First-principles data

When hexagonal HfZrBiAs (P-6m2, no. 187) is calculated with r2SCAN meta-GGA, the energy above the hull (EAH) is 0.0 meV atom⁻¹, the cohesive energy per atom is 5.15 eV/atom, the DOS at the Fermi level is 0.26 per eV per atom, the bare electronic specific heat coefficient γ is 2.44 mJ/(mol K²), the ρ is 10.09 g/cc and the formation energy per atom including spin-orbit coupling is -0.840 eV/atom.
We ran r2SCAN meta-GGA on orthorhombic LiInF4 (Pbcn, no. 60) and found that its S_vib at 50 K is 9.0 J/(mol K), its S_vib at 100 K is 34.8 J/(mol K), its S_vib at 200 K is 90.6 J/(mol K), its S_vib at 298 K is 136.8 J/(mol K), its S_vib at 600 K is 231.6 J/(mol K) and its S_vib at 1000 K is 305.4 J/(mol K).
We ran DFT (PBEsol) on alpha-B (at p = 2.5 GPa) and found that its entropy (298.15 K) is 5.181 J/(mol K). Measurements on B (phase not stated) at ambient pressure find a standard entropy of 1.42 cal/(mol K) (298 K).
We ran r2SCAN meta-GGA on monoclinic RbSiH3 (P2_1/m, no. 11) and found that its S_vib at 50 K is 19.5 J/(mol K), its S_vib at 100 K is 46.0 J/(mol K), its S_vib at 200 K is 84.0 J/(mol K), its S_vib at 298 K is 111.5 J/(mol K), its S_vib at 600 K is 170.0 J/(mol K) and its S_vib at 1000 K is 222.5 J/(mol K).
When Nb2MoRu (Fm-3m) is calculated with PBEsol+DMFT, the Sommerfeld coefficient γ is 5.676 mJ/(mol K²).
When orthorhombic Ba4Zn3In (Pmm2, no. 25) is calculated with r2SCAN meta-GGA, the energy above the hull (EAH) is 30 meV atom⁻¹, the cohesive energy per atom is 2.14 eV/atom, the DOS at the Fermi level is 0.68 per eV per atom, the bare electronic specific heat coefficient γ is 12.80 mJ/(mol K²) and the ρ is 4.89 g/cc.
We ran PBEsol+DMFT on rhombohedral CrB3 (R-3m, no. 166) and found that its Sommerfeld coefficient γ is 0.364 mJ/(mol K²).
When rhombohedral Zn12InGa7 (R-3m, no. 166) is calculated with r2SCAN meta-GGA, the energy above the hull (EAH) is 139 meV atom⁻¹, the cohesive energy per atom is 1.86 eV/atom, the DOS at the Fermi level is 0.31 per eV per atom, the bare electronic specific heat coefficient γ is 14.4 mJ/(mol K²) and the ρ is 6.76 g/cc.
When FePd8Al2 (Immm) is calculated with r2SCAN meta-GGA, the energy above the hull (EAH) is 37 meV atom⁻¹, the cohesive energy per atom is 4.55 eV/atom, the DOS at the Fermi level is 0.43 per eV per atom, the bare electronic specific heat coefficient γ is 11.1 mJ/(mol K²) and the ρ is 9.82 g/cc.
When V2Mn2Fe2GeSi (P-4m2) is calculated with r2SCAN meta-GGA, the energy above the hull (EAH) is 52 meV atom⁻¹, the cohesive energy per atom is 4.48 eV/atom, the DOS at the Fermi level is 0.06 per eV per atom, the bare electronic specific heat coefficient γ is 1.20 mJ/(mol K²) and the ρ is 7.90 g/cc.
We ran r2SCAN+rVV10 on amorphous Si62N38 at 2.821 g/cm³ (remark: a learned potential made the glass) and found that its vibrational entropy at 300 K is 1.60 k_B per atom and its zero-point energy (ZPE) is 92.1 meV atom⁻¹.
When tetragonal Yb2Au2Pb (P4/mbm, no. 127) is calculated with r2SCAN meta-GGA, the energy above the hull (EAH) is 0.0 meV atom⁻¹, the cohesive energy per atom is 3.58 eV/atom, the DOS at the Fermi level is 0.81 per eV per atom, the bare electronic specific heat coefficient γ is 9.50 mJ/(mol K²), the ρ is 13.05 g/cc and the formation energy per atom including spin-orbit coupling is -0.858 eV/atom.
We ran r2SCAN meta-GGA on trigonal Pr2Fe12P7 (P3, no. 143) and found that its energy above the hull (EAH) is 84 meV atom⁻¹, its DOS at the Fermi level is 0.65 per eV per atom, its bare electronic specific heat coefficient γ is 32.3 mJ/(mol K²), its ρ is 6.91 g/cc and its net magnetic moment excluding 4f moments is 0.00 μB per formula unit.
We ran r2SCAN+rVV10 on monoclinic MgSb2Se4 (C2/m, no. 12) and found that its S_vib at 50 K is 44.8 J/(mol K), its S_vib at 100 K is 113.4 J/(mol K), its S_vib at 200 K is 214.2 J/(mol K), its S_vib at 298 K is 280.0 J/(mol K), its S_vib at 600 K is 399.0 J/(mol K) and its S_vib at 1000 K is 487.9 J/(mol K).
We ran r2SCAN+rVV10 on monoclinic Na2UHf2Te6 (C2/m, no. 12) and found that its energy above the hull (EAH) is 34 meV atom⁻¹, its cohesive energy per atom is 4.36 eV/atom, its DOS at the Fermi level is 0.35 per eV per atom, its bare electronic specific heat coefficient γ is 9.1 mJ/(mol K²), its ρ is 6.86 g/cc and its formation energy per atom including spin-orbit coupling is -1.015 eV/atom.
We ran r2SCAN meta-GGA on hexagonal Sc2S (P6_3mc, no. 186) and found that its energy above the hull (EAH) is 36 meV atom⁻¹, its cohesive energy per atom is 5.05 eV/atom, its DOS at the Fermi level is 0.65 per eV per atom, its bare electronic specific heat coefficient γ is 4.59 mJ/(mol K²) and its ρ is 3.26 g/cc.